Calculated properties

crystal, space group, system, functional, remark, result, experiment
ordered Cd0.5Zn0.5Se, No. 115, -, GGA-PBE, -, hole effective mass (harmonic mean over directions) 0.191 m_e, -
ordered Si0.5Ge0.5, No. 187, -, GGA-PBEsol, doubtful: the gap is so narrow that the bands may be inverted, hole effective mass (harmonic mean over directions) 0.171 m_e, -
rocksalt SrTe, No. 225, -1.2% biaxial strain in the (110) plane, WC, -, hole effective mass (harmonic mean over directions) 0.325 m_e, -
zinc-blende BeSe, F-43m, "-2.25% biaxial strain in the (001) plane, other dimensions held", AM05, -, hole effective mass (harmonic mean over directions) 0.347 m_e, -
MgAl2GeN4, I-4, -, vdW-DF-cx, doubtful, hole effective mass (harmonic mean over directions) 1.460 m_e, -
normal spinel Mg2SnO4, -, -, mBJ, doubtful, hole effective mass (harmonic mean over directions) 1.116 m_e, -
ordered In0.2Al0.8P0.6As0.4, No. 8, -, PBE+D3(BJ), doubtful, hole effective mass (harmonic mean over directions) 0.442 m_e, -
antifluorite Li2Te, -, +1.2% uniaxial strain along [111], GGA-PBE, -, "hole effective mass (harmonic mean over directions) 0.475 m_e; E_strained − E_unstrained 0.444 meV atom⁻¹; uniaxial stress (+ tensile, − compressive) 0.587 GPa", -
zincblende ZnS, -, -0.8% biaxial strain in the (001) plane, revPBE+D3(BJ), -, hole effective mass (harmonic mean over directions) 0.377 m_e, "unstrained ZnS (zincblende, F-43m): hole mass = 0.59 m_e (300 K)"
ordered Ge1.5Si1.5N4, No. 174, -2.25% biaxial strain in the (0001) plane, GGA-PBE, -, hole effective mass (harmonic mean over directions) 1.274 m_e, -
CaMg3H8, No. 71, -, GLLB-SC, -, hole effective mass (harmonic mean over directions) 1.062 m_e, -
InB3N4, No. 215, +1.5% biaxial strain in the (001) plane, GFN1-xTB (tight binding), -, hole effective mass (harmonic mean over directions) 1.096 m_e; E_strained − E_unstrained 4.394 meV atom⁻¹; average in-plane stress (σxx + σyy)/2 (tensile > 0) 5.667 GPa, -
ordered Ga0.75Al0.25As0.5P0.25Sb0.25, No. 6, -, PW91, doubtful: the gap is so narrow that the bands may be inverted, hole effective mass (harmonic mean over directions) 0.301 m_e, -
CHfSiO6, No. 1, -, GGA-PBEsol, -, hole effective mass (harmonic mean over directions) 2.574 m_e, -
CsNbWO6, Imma, +1.5% biaxial strain in the (100) plane, GGA-PBE, -, hole effective mass (harmonic mean over directions) 1.702 m_e; E_strained − E_unstrained 5.655 meV atom⁻¹; average in-plane stress (σxx + σyy)/2 (tensile > 0) 3.711 GPa, -
berndtite (SnS2), No. 164, "+2% biaxial strain in the (0001) plane, other dimensions held", PBE+D3, -, hole effective mass (harmonic mean over directions) 0.399 m_e; E_strained − E_unstrained 8.439 meV atom⁻¹; average in-plane stress (σxx + σyy)/2 (tensile > 0) 2.771 GPa, -
ordered BaTe0.25Se0.75, No. 221, -, GGA-PBE, -, hole effective mass (harmonic mean over directions) 0.353 m_e, -
Li2NbBiO6, R3, -1.5% biaxial strain in the (0001) plane, GGA-PBEsol, doubtful, hole effective mass (harmonic mean over directions) 1.851 m_e, -
ZnSiN2, No. 156, -, PBE+D3(BJ), -, hole effective mass (harmonic mean over directions) 0.715 m_e, -
Rb2Te, No. 194, -, SCAN, -, hole effective mass (harmonic mean over directions) 0.508 m_e, -
SnSi5C6, No. 156, -, GGA-PBEsol, -, hole effective mass (harmonic mean over directions) 0.608 m_e, -
YAlN2, P3m1, -, GGA-PBEsol, -, hole effective mass (harmonic mean over directions) 1.875 m_e; shear modulus (VRH average) 42.83 GPa; Hill Young's modulus EH 116.5 GPa; elastic stiffness coefficient c11 201.1 GPa; elastic stiffness coefficient c12 92.33 GPa, -
InSe, -, "2D slab, -1.5% biaxial strain in its plane", PBE+D3(BJ)+SOC, -, hole effective mass (harmonic mean over directions) 5.811 m_e, -
GeC, R-3m, "+2.4% uniaxial strain along [0001], other dimensions held", GGA-PBEsol, doubtful: the gap is so narrow that the bands may be inverted, hole effective mass (harmonic mean over directions) 0.300 m_e, -
wurtzite ZnSe, P63mc, -, GLLB-SC, -, hole effective mass (harmonic mean over directions) 0.301 m_e, ZnSe (F-43m): hole mass = 0.6 m_e (density-of-states)
ordered Sc0.5In0.5N, No. 166, -, GGA-PBE, -, hole effective mass (harmonic mean over directions) 0.411 m_e, -
CaCN2, R-3m, at 6 GPa, r²SCAN, -, hole effective mass (harmonic mean over directions) 0.809 m_e, -
zinc-blende CdTe, F-43m, -, r2SCAN+D4, -, hole effective mass (harmonic mean over directions) 0.208 m_e, hole mass = 0.72 m_e
BaMg2As2, No. 164, on the lattice of BaMg2Sb2, GGA-PBEsol, -, hole effective mass (harmonic mean over directions) 0.191 m_e, -
ordered In0.25Al0.75As0.5Sb0.5, No. 6, -, RPBE, -, hole effective mass (harmonic mean over directions) 0.190 m_e, -
AgNCO, No. 160, on the lattice of NaNCO, GGA-PBEsol, -, hole effective mass (harmonic mean over directions) 1.150 m_e, -
LiVF3, No. 161, -, GGA-PBEsol, -, hole effective mass (harmonic mean over directions) 4.335 m_e, -